{"formula": "Pd2NiAu", "sg": "P4/mmm, #123", "xc": "optB86b-vdW", "remark": "other calculations of this phase find no net moment", "magnetic moment [μB per formula unit]": 1.33}
{"formula": "Li2In2GeSe6", "sg": "Cc, #9", "xc": "r2SCAN+rVV10", "magnetic moment [μB per formula unit]": 0.00}
{"formula": "Fe3Rh5", "sg": "P4/mmm", "xc": "r²SCAN", "magnetic moment [μB per formula unit]": 0.00}
{"formula": "C15 uranium dialuminide", "xc": "AM05", "remark": "other calculations of this phase find no net moment", "magnetic moment [μB per formula unit]": 2.07}
{"formula": "Pt3Tl2", "sg": "P6_3/mmc, #194", "xc": "r2SCAN+rVV10", "magnetic moment [μB per formula unit]": 0.00}
{"formula": "Rh6Sn5B2", "sg": "P-62m, #189", "xc": "PBE", "magnetic moment [μB per formula unit]": 0.00}
{"formula": "NiAs-type FeN", "sg": "P63/mmc", "xc": "r²SCAN", "magnetic moment [μB per formula unit]": 0.00}
{"formula": "B1 chromium monocarbide", "xc": "r²SCAN", "remark": "other calculations of this phase find no net moment", "magnetic moment [μB per formula unit]": 1.88}
{"formula": "In6Al6SbAs11", "sg": "P1", "xc": "r2SCAN+rVV10", "magnetic moment [μB per formula unit]": 0.00}
{"formula": "TmCd3", "sg": "Pm-3m, #221", "xc": "LDA", "remark": "another spin order may be lower", "magnetic moment [μB per formula unit]": 1.23}
{"formula": "Sr2TiCrTe6", "sg": "P-3m1, #164", "xc": "RPBE", "remark": "another spin order may be lower", "magnetic moment [μB per formula unit]": 2.72}
{"formula": "Tl2MnSnF6", "sg": "R-3, #148", "xc": "r2SCAN+U", "magnetic moment [μB per formula unit]": 0.00}
{"formula": "strontium cobalt vanadate", "sg": "I4_1cd, #110", "xc": "r2SCAN+U", "magnetic moment [μB per formula unit]": 0.00}
{"formula": "ScHf3O", "sg": "Pm-3m, #221", "xc": "r²SCAN", "magnetic moment [μB per formula unit]": 0.00}
{"formula": "Fe3GaZn2", "sg": "P4/mmm, #123", "xc": "r²SCAN", "remark": "doubtful; another spin order may be lower", "magnetic moment [μB per formula unit]": 7.34}
{"formula": "KAlSb4", "sg": "Pnma", "xc": "r2SCAN+rVV10", "magnetic moment [μB per formula unit]": 0.00}